SCAN gives CsYCdSe3 in Cmcm, orthorhombic a unit cell volume (Z = 4) of 763.7 Å³.
r2SCAN+U gives CsU2O6 in P-1, triclinic a unit cell volume (Z = 8) of 1334 Å³.
rMS-RPBEl gives Ti3Co4Rh in R-3m a unit cell volume (hexagonal axes) of 302.2 Å³ and a number of formula units Z of 3.
r2SCAN+D3(BJ) predicts that Li2TeCl6 in P-31m, trigonal has a unit cell volume (9 atoms) of 204.7 Å³.
PET-OMat-S (machine-learned potential) gives Zr3VN in Cmcm, orthorhombic a unit cell volume of 342.8 Å³ and a number of formula units Z of 4.
MACE-MPA-0 (machine-learned potential) predicts that CoCu4In7 in Cmm2, orthorhombic has a unit cell volume (Z = 2) of 461.3 Å³ and a volume per atom of 19.22 Å³.
WC predicts that CaAg2O4 in I4_1/a, tetragonal has a unit cell volume of 353.3 Å³ and a number of atoms in the cell of 28.
DFT (r2SCAN) gives La2SbSe in R-3m, rhombohedral a unit cell volume (hexagonal axes) of 382.1 Å³ and a number of atoms in the cell of 12.
DFT (r2SCAN) gives Y2CoGa8 in P4/mmm a unit cell volume of 195.0 Å³ and a number of atoms in the cell of 11.
DFT (r2SCAN) predicts that CsAlGeSi4 in Ama2 has a unit cell volume of 668.1 Å³, a number of formula units Z of 4 and a volume per atom of 23.86 Å³.
r2SCAN+rVV10 gives BiTeSe in C2/m, monoclinic a unit cell volume of 382.7 Å³ and a number of formula units Z of 4.
DFT (LDA) gives BaAg2SnS4 in I222, orthorhombic a unit cell volume (Z = 2) of 372.6 Å³.
SCAN+rVV10 gives MgCdZnHgSe4 in Pmm2, orthorhombic a unit cell volume (8 atoms) of 210.0 Å³.
DFT-PBE gives PdCoB2 in I-4m2, tetragonal a unit cell volume of 146.8 Å³, a number of formula units Z of 4 and a volume per atom of 9.178 Å³.
SevenNet-0 (machine-learned potential) predicts that AgAl3 in C2/m, monoclinic (remark: doubtful: it relaxed to a cell whose proportions differ from the given one's by over 8%) has a unit cell volume of 135.3 Å³ and a number of formula units Z of 2.
PET-MAD-S 1.6 (machine-learned potential) gives Al3AsSb2 in P-3m1, trigonal a unit cell volume of 130.3 Å³ and a number of atoms in the cell of 6.